DFT results

With r2SCAN, we obtain for beta-tin silicon in I4_1/amd, #141 a unit-cell volume (4 atoms) of 61.08 Å³.

Calculations on SrRu2Sn2 in I4/mmm with MACE-MPA-0 (machine-learned potential) yield a unit cell volume of 231.1 Å³ and a number of formula units Z of 2.

Calculations on hexagonal silver aluminate (AgAlO2) in P6_3/mmc, #194 with HSE06 yield a unit cell volume (Z = 2) of 88.26 Å³.

Calculations on YOBr in P4/nmm with r2SCAN yield a cell volume of 126.5 Å³ and a number of atoms in the cell of 6.

Calculations on monoclinic Ge5Sn in P2/m, #10 with SevenNet-l3i5 (machine-learned potential) yield a conventional cell volume of 306.4 Å³ and a number of formula units Z of 2.

Calculations on tetragonal Au5Pt4 in I4/mmm, #139 with SevenNet-l3i5 (machine-learned potential) yield a cell volume V (Z = 2) of 306.5 Å³.

With r2SCAN, we obtain for tetragonal Al3CuSb2Se2 in P-4m2, #115 a cell volume V of 202.7 Å³ and a number of atoms in the cell of 8.

Calculations on Ba2GdNbO6 in I4/m with r2SCAN yield a volume of the unit cell (Z = 2) of 307.4 Å³.

With PW91, we obtain for monoclinic bismuth tantalate (BiTaO4) in C2/c, #15 a cell volume V (24 atoms) of 325.7 Å³.

Calculations on tetragonal PbK4Te3 in I4/mcm, #140 with PBEsol yield a cell volume V of 1127 Å³ and a number of atoms in the cell of 32.

With PBE, we obtain for monoclinic Os5Nb3Si4 in Pm, #6 a unit cell volume (Z = 1) of 177.2 Å³.

With r2SCAN, we obtain for Cs2TlPaF8 in I-4m2 a cell volume (24 atoms) of 510.7 Å³ and a volume per atom of 21.28 Å³.